| Compound | Symmetry | Case | Functional | Calculated energy gap [eV] |
|---|---|---|---|---|
| CaV₀.₅Cr₁.₅O₄ | P2₁/c | disordered solid solution | HSE06 | 2.92 |